First-principles data

Experimentally, NaFeO2 (phase not stated) has a density of 4.05 g/cm³. With r²SCAN+U, we obtain for NaFeO2 (P41212, No. 92) a density of 3.31 g/cm³ and an energy above competing phases of 10 meV/atom.
With DFT (r2SCAN), we obtain for N_Li^0 (next to 4 Li, 4 N and 2 V) in α-Li7VN4 (48-site supercell, all Δμ = 0 relative to the elemental phases) a defect formation energy of 3.50 eV.
With DD-RSH-CAM, we obtain for Li on Mg's site in Mg2Mo3O8 (P63mc) (site 2b at 1/3 2/3 0) (remark: further charges may be stable) a transition level above valence band (0/-1) of 1.34 eV and a transition level below conduction band (0/-1) of 2.31 eV.
Calculations on Li2Cu4TiWTe8 (I-4m2, No. 119) with hybrid DFT (HSE06) yield a computed band gap with spin-orbit coupling of 1.03 eV, a density of 5.35 g/cm³ and an energy above competing phases of 38 meV/atom.
With r²SCAN + SOC, we obtain for Cu2GaAlS4 (I-4, No. 82) a undoped Seebeck coefficient (a, 900 K) of -735 μV/K and a undoped Seebeck coefficient (c, 900 K) of -667 μV/K.
Calculations on WRu2Si (P4/mmm) with hybrid DFT (HSE06) yield a density of states within about 0.2 eV of the Fermi level of 0.376 states/eV per atom and a mean Fermi velocity of 7.161 10⁵ m/s.
Calculations on KErW2O8 (C2/c) (at 600 K) with DFT (r2SCAN) yield a lattice thermal conductivity of 1.6 W/(m K), an isotopically pure lattice thermal conductivity of 1.6 W/(m K), a lattice thermal conductivity in 100 nm grains of 1.4 W/(m K), a lattice thermal diffusivity of 0.53 mm²/s, an isochoric heat capacity of 2.93 MJ/(m³ K) and a heat capacity weighted anharmonic linewidth percent of frequency of 4.4.
Calculations on a statistically disordered mixed crystal of WTaB (I4/mcm, No. 140) with DFT (r2SCAN) (remark: The cell didn't keep the structure that is given, since the atoms of one kind of site moved 0.20 Å together, so its values are those of a distorted form) yield a volume of 12.9 Å³ per atom.
Calculations on Ba3Zn4Ge2 (C2/m, No. 12) with DFT (r2SCAN) yield a net moment of 0.08 μB per atom.
With SG4, we obtain for Ga3AlP2As2 (R3m, No. 160) a volume of 21.3 Å³ per atom.
Calculations on Nb3Rh4Zn (Pmma, No. 51) with DFT (r2SCAN) yield a computed band gap of 0.00 eV.
With DFT (r2SCAN), we obtain for Sr2Ir4Sn3Ge (P-4m2) a colour CIELAB (L*) of 78, a colour CIELAB (a*) of 0.00, a colour CIELAB (b*) of 6 and a colour CIELAB (C*) of 6.